PBE gives Ga$_3$BP$_3$Sb (space group Pmm2, No. 25) a unit cell volume of 163.0 Å³ and a number of formula units Z of 1.
PBEsol gives Hg4Se3Te (space group R-3m) a unit cell volume (hexagonal axes, 24 atoms) of 571.9 Å³.
rVV10 predicts that LaRhAuGa$_2$ (space group P4/nmm, No. 129) has a unit cell volume (10 atoms) of 208.5 Å³.
SevenNet-l3i5+D3(BJ) (machine-learned potential) predicts that Mg$_3$CdO$_4$ (space group P-43m, No. 215) has a unit cell volume of 104.4 Å³, a number of formula units Z of 1 and a volume per atom of 13.04 Å³.